When L10 CuNi [No. 123] is calculated with PBE, the volume of the conventional unit cell is 22.71 Å³, the number of atoms in the cell is 2 and the volume per atom is 11.35 Å³.
We ran PBE+D3(BJ) on 1T'-TaTe2 [No. 12] and found that its volume of the conventional unit cell is 454.0 Å³ and its number of formula units Z is 6.
We ran LAK on trigonal Pb2SnSSe2 [No. 164] and found that its volume of the conventional unit cell (Z = 1) is 179.1 Å³.
We ran r2SCAN+rVV10 on hexagonal Os2La2I [No. 194] and found that its volume of the conventional unit cell is 285.8 Å³ and its number of atoms in the cell is 10.
When tetragonal NaRbO [No. 129] is calculated with revPBE+D3(BJ), the volume of the conventional unit cell is 135.7 Å³, the number of formula units Z is 2 and the volume per atom is 22.62 Å³.
When orthorhombic AlAu6Pd [No. 69] is calculated with HSE06, the volume of the conventional unit cell (Z = 4) is 537.2 Å³.
We ran SevenNet-0 (machine-learned potential) on tetragonal Cu8Fe [No. 139] and found that its volume of the conventional unit cell (Z = 2) is 211.7 Å³ and its volume per atom is 11.76 Å³.
We ran r2SCAN+D3(BJ)-ATM on AlHfZn4 [P6/mmm] and found that its volume of the conventional unit cell is 92.34 Å³ and its number of atoms in the cell is 6.
We ran r2SCAN+U on monoclinic TiFe6Ni5O16 [No. 10] and found that its volume of the conventional unit cell (Z = 1) is 291.5 Å³.
When La2Ir3AgGe4 [P-4m2] is calculated with r2SCAN, the volume of the conventional unit cell is 193.0 Å³ and the number of atoms in the cell is 10.
We ran r2SCAN on VWPt2 [Cmmm] and found that its volume of the conventional unit cell is 117.4 Å³ and its number of atoms in the cell is 8.
We ran PET-MAD-S 1.6 (machine-learned potential) on rock-salt HfN [Fm-3m] and found that its volume of the conventional unit cell (8 atoms) is 92.96 Å³ and its volume per atom is 11.62 Å³.
We ran r2SCAN+rVV10 on LaHO [P4/nmm] and found that its volume of the conventional unit cell is 369.1 Å³, its number of formula units Z is 8 and its volume per atom is 15.38 Å³.
When hexagonal InAg [No. 187] is calculated with r2SCAN, the volume of the conventional unit cell (2 atoms) is 41.22 Å³.
We ran PBEsol on tetragonal AgMgRbTe2 [No. 119] and found that its volume of the conventional unit cell is 307.9 Å³ and its number of atoms in the cell is 10.
When monoclinic Sn4AsI3Br2 [No. 12] is calculated with PBEsol, the volume of the conventional unit cell is 695.2 Å³ and the number of atoms in the cell is 20.
We ran r2SCAN on GeSi3 [Pmma] and found that its volume of the conventional unit cell is 165.5 Å³ and its number of atoms in the cell is 8.
We ran r2SCAN on orthorhombic In2ZnPdIr2TiHf2 [No. 38] and found that its volume of the conventional unit cell (18 atoms) is 314.1 Å³.
When hexagonal Ru3Ta [No. 194] is calculated with HISS, the volume of the conventional unit cell (8 atoms) is 113.5 Å³ and the volume per atom is 14.19 Å³.
When C15 Ir2Sr is calculated with PBE, the volume of the conventional unit cell is 467.1 Å³, the number of atoms in the cell is 24 and the volume per atom is 19.46 Å³.
When rhombohedral Cu3Sr2BaAs3 [No. 155] is calculated with r2SCAN, the volume of the conventional unit cell (hexagonal axes, Z = 3) is 630.7 Å³.
When Bi16CrMoSb14Te48 [Cm] is calculated with r2SCAN+rVV10, the volume of the conventional unit cell is 5378 Å³ and the number of atoms in the cell is 160.
We ran r2SCAN+rVV10 on KLiO [P4/nmm] and found that its volume of the conventional unit cell (6 atoms) is 76.02 Å³ and its volume per atom is 12.67 Å³.
When monoclinic BiBr2Cl [No. 12] is calculated with HSE06+D3, the volume of the conventional unit cell (Z = 4) is 529.8 Å³.
We ran optB88-vdW on hexagonal ZrSSe [No. 187] and found that its volume of the conventional unit cell is 144.5 Å³, its number of formula units Z is 2 and its volume per atom is 24.08 Å³.
We ran r2SCAN on orthorhombic WNaSbO6 [No. 74] and found that its volume of the conventional unit cell (Z = 4) is 539.6 Å³.
When orthorhombic Fe3Mn13 [No. 38] is calculated with PBEsol (remark: doubtful), the volume of the conventional unit cell (32 atoms) is 337.4 Å³.
We ran r2SCAN on LuBiO4 [I41/a] and found that its volume of the conventional unit cell is 305.1 Å³ and its number of atoms in the cell is 24.
We ran HSE06 on Fe3MoO6 [R-3] and found that its volume of the conventional unit cell (hexagonal axes, 30 atoms) is 327.6 Å³.
We ran r2SCAN on YScInN3 [P3m1] and found that its volume of the conventional unit cell (Z = 1) is 77.16 Å³ and its volume per atom is 12.86 Å³.
When triclinic Cs3O4 [No. 2] is calculated with r2SCAN+rVV10, the volume of the conventional unit cell (14 atoms) is 334.2 Å³ and the volume per atom is 23.87 Å³.
When tetragonal InPt2Hf2 [No. 127] is calculated with PBE, the volume of the conventional unit cell is 195.4 Å³ and the number of atoms in the cell is 10.